First-principles data

Formula & Symmetry & Case & Method & Remark & Result \\
\hline
non-crystalline Si$_{0.58}$Mg$_{0.42}$O$_{1.58}$ & - & - & r2SCAN+rVV10 & a learned potential made the glass & Cahill-Pohl minimum thermal conductivity at 300 K 1.2 W/m-K; Cahill minimum lattice thermal conductivity κ$_{min}$ at high temperature 1.4 W/m-K; longitudinal wave velocity 6.59 km/s; shear sound velocity 3.67 km/s \\
amorphous Ga2O3 & - & interstitial Cl, mean over sites & HSE06 & this method failed its lab check; a learned potential made the glass & (0/+1) thermodynamic transition level above the valence band edge 2.02 eV; (0/+1) thermodynamic transition level below the conduction band edge 1.73 eV; (-1/0) thermodynamic transition level above the valence band edge 1.27 eV; (-1/0) thermodynamic transition level below the conduction band edge 2.48 eV; (-1/+1) thermodynamic transition level above the valence band edge 1.64 eV; (-1/+1) thermodynamic transition level below the conduction band edge 2.10 eV \\
Lu$_5$BiS$_4$ & Immm, no. 71 & - & PET-OMAD-S (machine-learned potential) & - & atomic volume 21.0 A^3/atom \\
SrCu4Zn8 & I4/mmm & - & r2SCAN & - & lightness in the CIE L*a*b* color space 86; a* coordinate in CIELAB color space 0.00; b* coordinate in CIELAB colour space 5; C* value in CIELAB color space 5 \\
Zn$_5$S$_3$Te$_2$ & R3m, no. 160 & - & PET-OMAD-S (machine-learned potential) & - & lowest optical phonon frequency at Γ (imaginary shown as negative) 32.82 cm-1; κ$_l$,avg (300 K) 7.160 W/m-K; in-plane (⊥ c) lattice thermal conductivity at 300 K 8.111 W/m-K; average κ$_L$ at 300 K (isotopically pure) 7.361 W/m-K \\
Ca$_2$Pd$_4$Ga$_3$Ge & P$\bar{4}$m2, no. 115 & - & r2SCAN & - & interband ε$_2$ at 0.5 eV 86; interband ε$_2$ at 0.75 eV 60; interband ε$_2$ at 1 eV 40; interband ε$_2$ at 1.25 eV 34; interband ε$_2$ at 1.5 eV 23; interband ε$_2$ at 2 eV 11 \\
Ca$_2$AgMg & P2$_1$/m, no. 11 & - & r2SCAN & - & atomic volume 29.1 A^3/atom \\
CeRhAl & Pnma, no. 62 & Mn as a dilute alloying solute & r2SCAN & it replaces Al; with a chemical potential of -1.05 eV for the replaced atom & heat of solution ΔH$_{sol}$ from the pure element 0.02 eV \\